Simulation summary

beta-Ge3N4 [P63/m], at 300 K by DFT (r2SCAN) => lattice thermal conductivity along the a axis 39 W/m·K, κL,b 39 W/m·K, lattice thermal conductivity κl in the c direction 100 W/m·K
AuIn3As2Te2 [P-4m2], at 4 GPa by DFT (r2SCAN) => mean atomic volume 29.0 Å³ per atom
BaAl3Ge3 [Pm-3n] by DFT (r2SCAN) => Ba 5p orbital occupancy per atom 6.0, normalized first moment of the occupied Ba 5p projected density of states about EF -14.71 eV, Al 3p orbital occupancy per atom 2.0, normalized first moment of the occupied Al 3p projected density of states about EF -4.06 eV, Ge 4s orbital occupancy per atom 1.3, normalized first moment of the occupied Ge 4s projected density of states about EF -8.69 eV
In7P2AsSb4 [R3m] by DFT (r2SCAN) => mean atomic volume 31.5 Å³ per atom
SbAs3Se6 [P21/m], Se-site F, site 2e at 0.98 0.25 0.63, in the growth that favours it most by r2SCAN+rVV10 with HSE06 band edges => midgap formation energy 0.68 eV
Ru2Co [P-6m2] by DFT (PBEsol) => mean atomic volume 12.4 Å³ per atom
Sm(IO3)3·2H2O [P-1] by hybrid DFT (HSE06) (remark: 4f levels left out) => computed bandgap 5.12 eV
Janus SnSeS [P3m1], Al on Sn's site, in the growth that favours it most by r2SCAN+rVV10 with HSE06 band edges => midgap formation energy 0.91 eV